Calculated properties

When Ag3F (silver fluoride) (Pmm2) is calculated with r2SCAN, the real permittivity ε′ at 633 nm is 0.75 and the imaginary part of the dielectric function at 633 nm is 5.6. When Ag3As11 (silver arsenide) (Cm) is calculated with r2SCAN+rVV10, the bulk-to-shear modulus ratio is 2.12, the longitudinal speed of sound is 3.68 km s⁻¹, the shear wave velocity is 1.98 km s⁻¹, the average acoustic velocity is 2.21 km s⁻¹, the Debye temperature (Θ_D) is 227 K and the amorphous limit of the lattice thermal conductivity is 0.51 W/(m K). We ran r2SCAN on intermetallic Ir2MoGa (P4/mmm) and found that its absorption cross section per unit volume of a small sphere in water from 400 to 700 nm is 10 μm²/μm³ and its absorption cross section per unit volume of a small sphere in water from 700 to 1350 nm is 4.1 μm²/μm³. We ran r2SCAN on NiRh3Ge4 (nickel rhodium germanide) (Pm) and found that its plasma energy is 3.39 eV, its r.m.s. Fermi speed is 4.57 ×10⁵ m/s, its product of electrical resistivity ρ and carrier mean free path λ is 21.9 ×10⁻¹⁶ Ω m², its minimum plasma frequency is 1.66 eV, its largest principal value of ω_p is 5.10 eV and its resistivity–mean free path product along the best axis is 10.7 ×10⁻¹⁶ Ω m².